Simulation summary

- AgAl3As2Se2 (P-4m2): HSE06 hybrid DFT least vertical distance from the electrons' band to the next, near its edge, in HSE06, up to 5 eV 0.11 eV